## La3MoO7 in #31
Meep, on r2SCAN+U with the gap of HSE06 results
wire-grid extinction ratio at 365 nm: 0.6 dB
wire-grid transmittance at 365 nm: 96 %

## AuMg2Zn in #123
r2SCAN results
states at Fermi level with spin-orbit coupling: 0.30 per eV per atom

## beta-N4Si3, Ge_Si-P_Si complex
r2SCAN results
remark: Ge_Si–P_Si(-5) has rearranged away from the named sites; some electrons of Ge_Si–P_Si(-5) may be the host's own; Ge_Si–P_Si(-5) may not be converged; some electrons of P_Si(-3) may be the host's own
binding energy (positive if they attract) (Ge_Si(-2) + P_Si(-3) → Ge_Si–P_Si(-5)): -1.64 eV

## BaSc2S3 in P-3m1, (11-20) surface, 7.6 Å film
r2SCAN results
surface energy: 0.8 J/m2